Computed values

crystal, theory, energy difference ΔE with respect to the starting configuration [eV]
"Si: silicon with 2 O added, structure 494a51", r²SCAN, -0.76